Calculated properties

At the G0W0 from r²SCAN level, Ba2InSbO6 (space group No. 225) (start: r²SCAN) shows a least direct gap by G0W0 from r2SCAN of 3.09 eV and an excess of the least direct gap over the band gap by G0W0 from r2SCAN of 0.00 eV.

According to G0W0 from r²SCAN, NaB3 (space group P4/mbm) (start: r²SCAN) has a least direct gap by G0W0 from r2SCAN of 2.06 eV and an excess of the least direct gap over the band gap by G0W0 from r2SCAN of 0.00 eV.